Simulation summary

We ran PET-OMAD-S (machine-learned potential) on cubic perovskite BaMoO3 [Pm-3m] and found that its lowest zone-centre optic mode frequency (negative when imaginary) is 138.5 cm⁻¹. When the hafnium titanium arsenide HfTiAs₂ [P3̄m1] is calculated with DFT (r2SCAN), the spectral position of the reflectivity minimum is 450 nm and the reflectivity at the dip wavelength is 40 %. When chalcopyrite MgSiP₂ is calculated with DFT (r2SCAN), the max. thickness-shear k² is 1.1 %, the maximum e31,f of a clamped film is 0.31 C m⁻² and the energy-harvesting figure of merit FOM_max is 1.1 GPa. We ran r2SCAN+rVV10 on the strontium yttrium silver telluride SrYAgTe₃ [Pnma] and found that its atomic volume is 31.1 Å3/atom. When the Mössbauer hyperfine parameters of 119Sn in intermetallic Cu₆GaSn [Pmm2] is calculated with DFT (r2SCAN), the Sn isomer shift relative to CaSnO₃ or SnO₂ is 1.54 mm/s, the quadrupole splitting ΔEQ of Sn is -0.13 mm/s, the Sn-site Vzz is 1.55 ×10²¹ V/m² and the asymmetry parameter η of the Sn EFG tensor is 0.36. We ran DFT (r2SCAN) on intermetallic Y₂Pt₃Al₉ [C2/c] and found that its size of the spin moment per yttrium atom with spin-orbit interaction included is 0.16 μ_B and its total spin magnetization with SOC is 0.94 μB per formula unit. We ran hybrid DFT (HSE06) on the (110) facet of O9 Te2 V2 [Fdd2] (terminated by O over O, O, Te, VO, TeO, VO₃ and 2 O, from the bulk band edges) and found that its E_vac − E_VBM is 9.02 eV. We ran PET-OMat-S (machine-learned potential) on TiFePb [P63/mmc] (remark: not the ground state) and found that its ΔHf is 0.19 eV per atom. When the thallium scandium hafnium selenide Tl₃Sc₃HfSe₈ [R3̄m] is calculated with r2SCAN+rVV10, the E_hull is 0.0 meV/atom, the atomization energy per atom is 4.67 eV per atom, the density is 6.42 g/cm^3 and the formation enthalpy with spin-orbit coupling is -1.443 eV per atom. When VO2 [I4/m] is calculated with r2SCAN+U, the average QTAIM atomic volume of V is 7.0 Å^3 and the average QTAIM atomic volume of O is 13.1 Å^3. When a neutral Al monovacancy in titanium aluminum tin carbide Ti₄AlSnC₂ [P6̄m2] (supercell size: 32 atoms, reference: pure elements) is calculated with rev-vdW-DF2 (remark: doubtful: it includes the strain energy of another functional's geometry), the defect formation enthalpy ΔHf is 2.95 eV. We ran DFT (r2SCAN) on a-Si₃₂La₅.₂O₄₄.₆N₁₈.₂ (remark: a learned potential made the glass) and found that its energy of formation is -2.414 eV per atom. We ran DFT (r2SCAN) on Ba1 C1 F2 O3 Zn1 [P6₃/m] and found that its largest ωLO among the polar modes is 1541 cm⁻¹. We ran r2SCAN+rVV10 on Ba2SrCaSb2O [Immm] and found that its K/μ is 1.57, its longitudinal wave velocity is 4.05 km s⁻¹, its transverse speed of sound is 2.38 km s⁻¹, its vm is 2.64 km s⁻¹, its Debye temperature θD is 249 K and its minimum lattice contribution to the thermal conductivity is 0.49 W/m-K. We ran r2SCAN+rVV10 with HSE06 band edges on Pbcn MgNb2O6(110) on Pbcn CaNb2O6(010), fit 2 and found that its valence band discontinuity ΔEv (positive if higher in MgNb₂O₆) is 0.221 eV and its conduction band discontinuity ΔEc (positive if higher in MgNb₂O₆) is 0.118 eV. We ran DFT (r2SCAN) on La2ScHfPt2 [Ibam] and found that its elastic shear modulus is 21.2 GPa, its modulus of elasticity is 58.7 GPa, its Poisson ratio (ν) is 0.39, its density is 9.80 g/cm^3, its bulk modulus (K) is 85.6 GPa and its universal anisotropic index is 1.2. We ran DFT (LDA) on RbK2InCl4 [P2/m] (-1.5% biaxial strain in the (001) plane) and found that its atomic volume is 29.4 Å3/atom. When Mo2 Nb1 S4 Se2 [R3m] is calculated with r2SCAN+rVV10, the fractional change in magnetic moment per fractional change in volume is 0.99 and the bulk modulus (K) is 39.9 GPa. We ran PBEsol+SOC on intermetallic Hf₆CoBi₂ [P6̄2m] and found that its superconducting energy gap is 0.071 meV, its London penetration depth λL is 75 nm, its coherence length ξ is 740 nm, its phonon-enhanced Sommerfeld coefficient is 18 mJ/(K² mol of formula units), its N_↑(EF) + N_↓(EF) is 0.59 per eV per atom and its unscreened plasma energy ħω_pl is 3.2 eV. We ran r2SCAN with HSE06 band edges on an O monovacancy in barium strontium oxide Ba₃SrO₄ [Cmmm] (Wyckoff position 4i (0, 0.26, 0)) (remark: further charges may be stable) and found that its number of unpaired electrons in the +2 charge state is 0.00 and its number of unpaired electrons in the +1 charge state is 1. We ran r2SCAN+SOC on the (11-20) surface of Ta4SnC2P [P-6m2] (4.9 Å film) and found that its computed band gap is 0.00 eV. When Na2V3O7 [P-3] is calculated with r2SCAN+U, the magnetization M is 0.25 μB per atom. We ran DFT (r2SCAN) on the strontium calcium cobalt nitride SrCaCo₂N₂ [P4̄m2] and found that its ΔHf is -0.65 eV per atom. When the strontium aluminum sulfide SrAl₂S₄ [Cccm] is calculated with DFT (r2SCAN), the highest phonon frequency ω_max is 527 cm⁻¹, the average phonon wavenumber is 252 cm⁻¹, the ΘD from the first moment of the phonon DOS is 482 K, the widest phononic band gap is 20 cm⁻¹, the ZPE is 46.8 meV/atom and the gravimetric heat capacity at constant volume (298 K) is 0.559 J g⁻¹ K⁻¹.